Simulation summary

## RhTe6Cl3 in R-3c, No. 167
r2SCAN+rVV10 results
bandgap pressure coefficient α_P: -85.4 meV/GPa
calculated ∂E_g/∂(ln V): 2.09 eV
calculated volume deformation potential of the minimum direct band gap: 1.94 eV
inverse volume compressibility: 24.4 GPa